Computed values

Mg4CdS5 (I-4m2), Li on Cd's site, in the growth that favours it most by r2SCAN with HSE06 band edges → formation energy in the +1 charge state with the Fermi level at the valence band maximum 0.81 eV, formation energy in the 0 charge state with the Fermi level at the valence band maximum 1.11 eV, formation energy in the -1 charge state with the Fermi level at the valence band maximum 2.14 eV